DFT results

## trigonal TiSi$_2$O$_6$ (P$\bar{3}$1m, #162)
MACE-MPA-0 (machine-learned potential) results
unit cell volume (Z = 1): 79.50 Å³

## orthorhombic Hf$_3$Ni$_2$Si$_3$ (Cmcm, #63)
GGA-PBEsol results
unit cell volume: 475.3 Å³
number of formula units Z: 4